Computed values

## La5RhSn2 (Pbam)
r2SCAN results
L*: 74
a* (CIELAB colour): 1
b* coordinate in CIELAB colour space: 3
chroma (C*ab): 4

## SrAg2Al2 (P4/nmm)
r2SCAN results
L*: 88
a* (CIELAB colour): -1
b* coordinate in CIELAB colour space: 6
chroma (C*ab): 6

## Sr2MgAu4Ge3 (P-4m2)
r2SCAN results
L*: 78
a* (CIELAB colour): -5
b* coordinate in CIELAB colour space: 5
chroma (C*ab): 7

## ZrCu4Al (P6/mmm)
r2SCAN results
L*: 74
a* (CIELAB colour): 11
b* coordinate in CIELAB colour space: 1
chroma (C*ab): 11

## Rh2VSn (I4/mmm)
r2SCAN results
L*: 75
a* (CIELAB colour): 2
b* coordinate in CIELAB colour space: -4
chroma (C*ab): 4

## NbW2 (Fmmm)
r2SCAN results
L*: 80
a* (CIELAB colour): 2
b* coordinate in CIELAB colour space: 3
chroma (C*ab): 3

## Mg2Pt4Zn3 (C2/m)
r2SCAN results
L*: 81
a* (CIELAB colour): -1
b* coordinate in CIELAB colour space: 5
chroma (C*ab): 5

## BaNiIn6 (P4/mmm)
r2SCAN results
L*: 83
a* (CIELAB colour): -3
b* coordinate in CIELAB colour space: -1
chroma (C*ab): 3